- Ca2Ir5InB2 (No. 127): r²SCAN unscreened plasma energy of free electrons 4.38 eV, least unscreened plasma energy over polarisations 4.11 eV, lowest plasmon 13.48 eV, sunlight absorbed by an opaque piece 48 %, daylight through a 10 nm film 28 %, width of hyperbolic range 0.00 eV
- KLiPa2S6 (No. 146): HSE06 calculated band gap 2.53 eV
- Sc8Zr2ZnHg (I4/mmm), +1% uniaxial strain along [110]: r²SCAN volume 23.2 Å³/atom
- CuMnSb2Se5 (No. 36): r²SCAN+rVV10 bulk modulus 29 GPa
- ZnWN2 (No. 186), at a temperature of 600 K: r²SCAN median speed (heat carriers along the worst direction) 2.7 km/s, median lifetime (heat carriers along the worst direction) 8.1 ps
- Ni3PtAl4 (P4/mmm): r²SCAN resistivity times mean free path along worst axis 10.2 ×10⁻¹⁶ Ω m²
- Pt2Cu3Ga8 (No. 65): r²SCAN states at the Fermi level per eV per atom of its element (Pt 5d) 0.18, states at the Fermi level per eV per atom of its element (Cu 3d) 0.099, states at the Fermi level per eV per atom of its element (Ga 4s) 0.070, states at the Fermi level per eV per atom of its element (Ga 4p) 0.29
- BaCu2O4 (I41/a), at 600 K: r²SCAN median free path (heat carriers) 22 nm, median speed (heat carriers) 2.6 km/s, median lifetime (heat carriers) 7.7 ps
- Nb2Co3B2 (C2/m): r²SCAN volume 10.9 Å³/atom
- Be2Zn4S5Se (No. 156): evGW0@r²SCAN calculated smallest direct gap 3.586 eV
- wolframite-type NiMoO4 (No. 13), under uniaxial strain of +1.2% in the [100] direction: PET-OMat-S (machine-learned potential) (remark: not the ground state) energy relative to the unstrained cell 0.713 meV/atom, uniaxial stress, positive in tension 1.750 GPa
- L21 Au2CuAl: r²SCAN colour CIELAB (L*) 79, colour CIELAB (a*) 10, colour CIELAB (b*) 1, colour CIELAB (C*) 10
- sarcopside-type Ni3(PO4)2: r²SCAN+U field gradient Vzz (P) 2.80 ×10²¹ V/m², field gradient's asymmetry (P) 0.16
- KPuBr6 (No. 148): r²SCAN+rVV10 shifted to the HSE06 gap refractive index at 589 nm (across c) 2.09, refractive index at 589 nm (along c) 1.81
- Cd2V2O7 (P-1), Si on V's site: r²SCAN, against HSE06's band edges defect's donor level, below the conduction-band bottom 2.62 eV
- ordered Ge1.5Si5.5C (No. 1): GFN1-xTB (tight binding) density of states within about 0.4 eV of the Fermi level 0.127 states/eV per atom